DFT results

r2SCAN predicts that ScTi2Pd2In3 (Amm2) has an intraband plasma frequency of 3.26 eV, a root-mean-square Fermi velocity of 3.44 ×10⁵ m/s, an interconnect figure of merit ρλ of 17.6 ×10⁻¹⁶ Ω m², an ω$_p$,min of 2.32 eV, a maximum plasma frequency of 4.37 eV and a ρλ along the most favorable axis of 11.3 ×10⁻¹⁶ Ω m².
HSE06 gives C5H4Cl2N2O (Pna21) a calculated smallest direct gap of 5.00 eV and a calculated band gap including spin-orbit coupling of 4.98 eV.
HSE06 predicts that monoclinic NaTaOCl$_4$ (#5) has a calculated smallest direct gap of 4.10 eV, a calculated band gap including spin-orbit coupling of 3.99 eV and a calculated direct band gap with SOC of 4.03 eV.
PBEsol predicts that tetragonal IrRh$_3$ (#139) has a ρλ figure of merit for basal-plane transport of 3.971 10⁻¹⁶ Ω m² and a ρ$_{0λ}$ along c of 4.292 10⁻¹⁶ Ω m².
r2SCAN predicts that ScAl2CON (R-3m) (at 300 K) has a lattice thermal conductivity of 29 W/(m K), an isotopically pure κ$_{ph}$ of 29 W/(m K), a phonon thermal conductivity κ$_{ph}$ in grains of size 100 nm of 15 W/(m K), a lattice thermal diffusivity of 11 mm²/s, a C$_V$ of 2.52 MJ/(m³ K) and a heat-capacity-weighted mean anharmonic linewidth relative to frequency (%) of 0.91.
HSE06 + spin-orbit coupling predicts that negative charge carriers (e⁻) in orthorhombic Sr$_3$SiO (#62) has a thermoelectric power at room temperature and a carrier density of 1e+18 cm⁻³ of -352 μV K⁻¹, a thermoelectric power at room temperature and a carrier density of 1e+19 cm⁻³ of -182 μV K⁻¹ and a thermoelectric power at room temperature and a carrier density of 1e+20 cm⁻³ of -70 μV K⁻¹.
r²SCAN + spin-orbit coupling predicts that orthorhombic NiCoTe$_2$ (#72) has a Ni orbital moment for magnetization along the c axis of 0.026 μB, a Co orbital moment for magnetization along the c axis of 0.112 μB, a Te orbital moment for magnetization along the c axis of -0.007 μB, a local orbital moment on Ni for spin quantisation along the a axis of 0.038 μB, a local orbital moment on Co for spin quantisation along the a axis of 0.099 μB and a local orbital moment on Te for spin quantisation along the a axis of -0.007 μB.
r2SCAN gives cubic VPd$_4$Cu$_3$ (#229) a density ρ of 10.19 g/cm³, an E$_{hull}$ (compound itself excluded from the hull) of 27 meV atom⁻¹, an E$_{coh}$ of 4.26 eV atom⁻¹ and a Fermi-level density of states of 0.29 per eV per atom.
r2SCAN gives bcc rubidium a luminous transmittance of a 10 nm thick film of 94 % and an interband ε$_2$ averaged over 800–2500 nm of 0.15.
r2SCAN predicts that orthorhombic LiHg$_2$PS$_4$ (#31) has an energy above the convex hull of 70 meV atom⁻¹, an E$_{coh}$ of 2.68 eV atom⁻¹, a density ρ of 5.09 g/cm³ and a SOC-corrected formation energy of -0.465 eV atom⁻¹.
BLYP gives rhombohedral Ru$_2$CoNi$_2$Al$_3$ (11$\bar{2}$0) (#160) (6.1 Å film) (remark: doubtful: it includes the strain energy of another functional's geometry) an E$_{surf}$ of 1.51 J m⁻².
r2SCAN predicts that the (0001) surface of LaZnPb (P63/mmc) has an E$_{surf}$ of 1.06 J m⁻².
HSE06 predicts that rhombohedral SrCaNF (#160) has a calculated smallest direct gap of 2.89 eV and a calculated band gap including spin-orbit coupling of 2.85 eV.
r2SCAN gives chalcopyrite zinc silicon phosphide (#122) (-3% uniaxial strain along [110], other dimensions held) a lowest Γ-point phonon frequency excluding acoustic modes (imaginary reported as negative) of 106.6 1/cm, an ε$_∞$ (isotropic average) of 9.515 and a static refractive index n(0) averaged over directions of 3.085. When unstrained ZnSiP2 (I-42d) is measured, the electronic permittivity is 9.68 (along c, 300 K, infrared reflectivity) and the refractive index is 3.06 (at 900 nm, in the basal plane, 300 K).
r²SCAN+rVV10 predicts that Cd (0001) on ζ-Fe2N-structured W$_2$C (101) has an interface separation energy of 2.19 J m⁻², a metal–substrate work of adhesion W$_a$ (not exceeding 2σ_metal) of 0.919 J m⁻², an equilibrium wetting angle θ$_{eq}$ of 0 ° and a vertical distance across the interface of 2.02 Å.
r2SCAN gives monoclinic BiMoO$_4$F (#14) an unsigned quadrupole coupling constant (QCC) of Mo of 1.99 MHz, a highest Mo NQR frequency of 0.529 MHz, a principal component of the electric field gradient at the fluorine site of 6.72 ×10²¹ V/m² and a (V$_{xx}$ − V$_{yy}$)/V$_{zz}$ at the F site of 0.39.
SevenNet-l3i5 (machine-learned potential) gives rhombohedral CdCu$_2$Zn$_2$Se$_5$ (#160) (remark: without LO-TO splitting) an ω$_{max}$(Γ) of 196 1/cm.
MS-B86bl gives tetragonal VRu$_2$Zn (#123) a calculated energy band gap of 0.00 eV.
HSE06 predicts that monoclinic Al$_2$SSe$_2$ (#8) has a calculated energy band gap of 3.29 eV.
DD-RSH-CAM gives Se$_\text{Sb}$ in half-Heusler TmPtSb (remark: further charges may be stable; 4f levels left out) a (+/0) thermodynamic transition level above the valence band edge of 0.62 eV and a (+/0) thermodynamic transition level below the conduction band edge of 0.00 eV.
r²SCAN+rVV10 gives a Pt$_3$Si (110)/BaO (100) junction a minimum distance across the interface d$_{min}$ of 1.66 Å and an interfacial dipole of 3.18 eV.
r²SCAN+rVV10 predicts that monoclinic KGe$_2$Te$_4$ (#8) has a ⟨q$_{Bader}$⟩(K) of 0.81 e, a ⟨q$_{Bader}$⟩(Ge) of 0.43 e and a ⟨q$_{Bader}$⟩(Te) of -0.42 e.
r²SCAN+U and HSE06 gives Cu2NiF6 (C2/m) a frequency of the highest polar LO mode of 591 1/cm.
PBEsol predicts that trigonal YGa$_4$AlP$_6$ (#156) has a lowest Γ-point phonon frequency excluding acoustic modes (imaginary reported as negative) of -31.07 1/cm.